Simulation summary

Within r2SCAN with spin–orbit coupling, CB electrons in ordered HgSn₀.₅Si₀.₅As₂ in #82 (remark: The undoped crystal's own electrons and holes change the coefficient by 10 μV/K or more up to 10¹⁸ per cm³ at 300 K, up to 10¹⁸ at 600 K and up to 10¹⁹ at 900 K, and the second set's often at heavier doping and lower temperature too. Those values hang on the gap, and on giving electrons and holes the same relaxation time. r2SCAN usually makes a gap too narrow) is found to have an absolute Seebeck coefficient S(T = 600 K) at doping level N = 1e+18 cm⁻³ of -53 μV K⁻¹ and an absolute Seebeck coefficient S(T = 600 K) at doping level N = 1e+19 cm⁻³ of -72 μV K⁻¹.

Within the study of a defect (r2SCAN, along one configuration coordinate), In on Si's site in Zn2SiO4 in R-3 is found to have a defect luminescence FWHM at 300 K of 0.60 eV and a total Huang-Rhys (HR) factor of the defect centre of 18.1.

the (111) InN surface in #216 (N termination above In) was studied in r²SCAN, where its E_vac − E_F equals 6.17 eV.

ZnAuMg₆ in #139 was studied in r²SCAN, where its average net Bader charge per Mg atom equals 0.76 e, its average net Bader charge per Au atom equals -2.90 e and its average net Bader charge per Zn atom equals -1.67 e.

Germanium substituting for gallium (Ge_Ga) (8-fold site) in Ga₃Co₄Mg in #166 (1-in-12 replacement) was studied in HSE12, where its density of states within about 0.4 eV of the Fermi energy equals 0.134 states/eV per atom.

Within r²SCAN, ZrTi3Pd4In2Sb2 in C2 (remark: doubtful) is found to have an electron effective mass m* of 1.13 m₀.

Within r²SCAN, benitoite-type BaSi₄O₉ is found to have an elastic modulus c11 of 247 GPa, an elastic modulus c12 of 77.7 GPa, an elastic modulus c13 of 95.2 GPa, an elastic modulus c33 of 308 GPa and an elastic modulus c44 of 73.9 GPa.

Ni₃Rb₂S₄ in #69 was studied in r²SCAN, where its Frohlich constant for electrons equals 1.94, its polaron binding energy E_pol (electron) equals 26 meV, its polaronic electron mass equals 1.7 m₀, its hole Fröhlich parameter α_h equals 3.13, its binding energy E_pol of a hole polaron equals 42 meV and its polaron-renormalised hole mass equals 4.7 m₀.